Calculated properties

At the r²SCAN+rVV10 level, LaNi4Bi12 (space group Im-3, no. 204) shows a unit cell volume (Z = 2) of 890.5 Å³.
At the PET-MAD-S 1.6+D3(BJ) (machine-learned potential) level, HfSSe (space group P3m1) shows a unit cell volume (Z = 1) of 70.80 Å³.
At the r2SCAN meta-GGA level, ZnHgWO4 (space group Cc, no. 9) shows a unit cell volume of 416.4 Å³, a number of formula units Z of 4 and a volume per atom of 14.87 Å³.
At the vdW-DF3-opt2 level, CsLaSTe (space group R3m) shows a unit cell volume (hexagonal axes) of 440.9 Å³, a number of formula units Z of 3 and a volume per atom of 36.75 Å³.
At the r2SCAN meta-GGA level, Ni7Ge (space group Fm-3m, no. 225) shows a unit cell volume (Z = 4) of 345.9 Å³ and a volume per atom of 10.81 Å³.
According to r2SCAN meta-GGA, EuB2O3F2 (space group Pmn21, no. 31) has a unit cell volume of 156.0 Å³ and a number of atoms in the cell of 16.
According to DFT (PBEsol), MgCd2Se2Te (space group P3m1, no. 156) has a unit cell volume of 176.6 Å³, a number of formula units Z of 1 and a volume per atom of 29.43 Å³.
At the BEEF-vdW level, Al2Te5 (space group Cmc21, no. 36) shows a unit cell volume of 1010 Å³ and a number of formula units Z of 4.
At the r2SCAN meta-GGA level, HfCu4In (space group P-6m2, no. 187) shows a unit cell volume (Z = 2) of 173.9 Å³.
According to r2SCAN meta-GGA, YZrNbO6 (space group P2/c, no. 13) has a unit cell volume of 429.8 Å³, a number of formula units Z of 4 and a volume per atom of 11.94 Å³.
According to r²SCAN+rVV10, Y2Se2S (space group Immm, no. 71) has a unit cell volume (Z = 2) of 274.5 Å³.
According to DFT (PBEsol), K4Na2AsSb (space group P-6m2, no. 187) has a unit cell volume of 274.2 Å³, a number of formula units Z of 1 and a volume per atom of 34.28 Å³.
At the r2SCAN meta-GGA level, Cs2CaGeBr6 (space group Fm-3m, no. 225) shows a unit cell volume of 1439 Å³ and a number of formula units Z of 4.
At the Stillinger-Weber (force field) level, Cd2HgZnS4 (space group Pm) shows a unit cell volume (8 atoms) of 188.7 Å³.
At the r²SCAN+D4 level, LaMoSbO6 (space group P-421m, no. 113) shows a unit cell volume (Z = 2) of 279.7 Å³.
According to rev-vdW-DF2, NbTi2S2Se4 (space group P3m1) has a unit cell volume of 192.5 Å³ and a number of atoms in the cell of 9.
According to r²SCAN+U+rVV10, Cs2MnI4 (space group P21/m, no. 11) has a unit cell volume of 650.0 Å³ and a number of formula units Z of 2.
According to r2SCAN meta-GGA, SrTa4O11 (space group P6322, no. 182) has a unit cell volume of 419.8 Å³, a number of atoms in the cell of 32 and a volume per atom of 13.12 Å³.
At the MS2 level, Ge3C (space group P-4m2, no. 115) shows a unit cell volume of 67.68 Å³ and a number of formula units Z of 1.
According to r²SCAN+rVV10, ScCl3 (space group R-3, no. 148) has a unit cell volume (hexagonal axes, 24 atoms) of 613.2 Å³.
According to DFT (PBEsol), TiTe4 (space group P4/mcc, no. 124) has a unit cell volume of 276.9 Å³ and a number of formula units Z of 2.
At the MS2 level, ScPdAs (space group F-43m, no. 216) shows a unit cell volume (12 atoms) of 225.3 Å³.
At the r2SCAN meta-GGA level, NaPb4LaSe6 (space group I41/amd, no. 141) shows a unit cell volume of 1403 Å³ and a number of formula units Z of 4.
According to PET-OMAD-S (machine-learned potential), hexagonal TaB2 has a unit cell volume of 27.10 Å³ and a number of formula units Z of 1.